Simulation summary

At the DFT (r2SCAN) level, Ga₂TiO₅ [#4] shows a nearest-neighbour Ti–O distance of 1.82 angstrom and a nearest-neighbour Ga–O distance of 1.88 angstrom.
At the r2SCAN+U level, K₂Ce₂CoO₆ [#12] shows a nearest-neighbour Co–O distance of 2.02 angstrom, a nearest-neighbour Ce–O distance of 2.23 angstrom and a nearest-neighbour K–O distance of 2.70 angstrom.
According to r2SCAN+rVV10, Ho₅Bi₃ [#62] has a nearest-neighbour Ho–Bi distance of 3.03 angstrom.
At the r2SCAN+rVV10 level, CsAg2RuBr8 [P-1] shows a nearest-neighbour Ru–Br distance of 2.46 angstrom, a nearest-neighbour Ag–Br distance of 2.56 angstrom and a nearest-neighbour Cs–Br distance of 3.65 angstrom.
According to DFT (r2SCAN), Li₂InSbS₄ [#10] has a nearest-neighbour In–S distance of 2.65 angstrom, a nearest-neighbour Li–S distance of 2.66 angstrom and a nearest-neighbour Sb–S distance of 2.73 angstrom.
According to DFT (r2SCAN), Sr₅Pd₄ [#12] has a shortest Pd–Pd bond length of 2.80 angstrom and a nearest-neighbour Sr–Pd distance of 3.10 angstrom.
At the DFT (r2SCAN) level, KAmO₃ [#221] shows a nearest-neighbour Am–O distance of 2.12 angstrom and a nearest-neighbour K–O distance of 2.99 angstrom.
At the DFT (r2SCAN) level, MgFe2B6 [Immm] shows a shortest B–B bond length of 1.71 angstrom, a nearest-neighbour Fe–B distance of 2.04 angstrom and a nearest-neighbour Mg–B distance of 2.59 angstrom.
According to r2SCAN+rVV10, Cs₆VP₄ [#186] has a nearest-neighbour V–P distance of 2.26 angstrom and a nearest-neighbour Cs–P distance of 3.48 angstrom.
At the DFT (r2SCAN) level, NaNiUS₄ [#11] shows a nearest-neighbour Ni–S distance of 2.17 angstrom, a nearest-neighbour U–S distance of 2.60 angstrom and a nearest-neighbour Na–S distance of 2.84 angstrom.
According to r2SCAN+rVV10, Cs₂TlIrI₆ [#225] has a nearest-neighbour Ir–I distance of 2.68 angstrom, a nearest-neighbour Tl–I distance of 3.22 angstrom and a nearest-neighbour Cs–I distance of 4.19 angstrom.
According to DFT (r2SCAN), VRuP [#62] has a nearest-neighbour Ru–P distance of 2.30 angstrom and a nearest-neighbour V–P distance of 2.53 angstrom.
At the DFT (r2SCAN) level, BaScMgSn₂ [#119] shows a nearest-neighbour Mg–Sn distance of 2.94 angstrom, a nearest-neighbour Sc–Sn distance of 2.94 angstrom and a nearest-neighbour Ba–Sn distance of 3.76 angstrom.
According to r2SCAN+rVV10, PbTcO₄Br [#12] has a nearest-neighbour Tc–O distance of 1.70 angstrom, a nearest-neighbour Pb–O distance of 2.52 angstrom and a nearest-neighbour Pb–Br distance of 2.87 angstrom.
At the DFT (r2SCAN) level, Mg8Pt2Au [C2/m] shows a nearest-neighbour Mg–Pt distance of 2.66 angstrom and a nearest-neighbour Mg–Au distance of 2.76 angstrom.
According to r2SCAN+rVV10, K2Ac2US6 [C2/m] has a nearest-neighbour U–S distance of 2.70 angstrom, a nearest-neighbour Ac–S distance of 2.96 angstrom and a nearest-neighbour K–S distance of 3.22 angstrom.
According to DFT (r2SCAN), Y₃Ni₂Rh₂Si₄ [#71] has a nearest-neighbour Ni–Si distance of 2.26 angstrom, a nearest-neighbour Rh–Si distance of 2.38 angstrom, a nearest-neighbour Y–Si distance of 2.95 angstrom and a nearest-neighbour Y–Ni distance of 3.03 angstrom.
According to DFT (r2SCAN), Mg2RuPt9 [P4/mmm] has a nearest-neighbour Mg–Pt distance of 2.76 angstrom, a shortest Pt–Pt bond length of 2.77 angstrom and a nearest-neighbour Ru–Pt distance of 2.77 angstrom.
At the DFT (r2SCAN) level, Ag₁₂Ga₆Sn [#148] shows a nearest-neighbour Ag–Ga distance of 2.80 angstrom and a nearest-neighbour Ag–Sn distance of 2.93 angstrom.
At the DFT (r2SCAN) level, Sr2Ag5In4 [Fmmm] shows a nearest-neighbour Ag–In distance of 2.81 angstrom and a nearest-neighbour Sr–In distance of 3.43 angstrom.
At the DFT (r2SCAN) level, SrRhGa₂ [#166] shows a nearest-neighbour Rh–Ga distance of 2.53 angstrom and a nearest-neighbour Sr–Ga distance of 3.31 angstrom.
According to DFT (r2SCAN), Y₅Au₂Sb [#140] has a nearest-neighbour Y–Au distance of 3.00 angstrom and a nearest-neighbour Y–Sb distance of 3.26 angstrom.
According to DFT (r2SCAN), SrPt₃As [#107] has a nearest-neighbour Pt–As distance of 2.37 angstrom and a nearest-neighbour Sr–Pt distance of 3.09 angstrom.
At the r2SCAN+rVV10 level, NaMgNpCl₆ [#163] shows a nearest-neighbour Mg–Cl distance of 2.50 angstrom, a nearest-neighbour Np–Cl distance of 2.75 angstrom and a nearest-neighbour Na–Cl distance of 2.81 angstrom.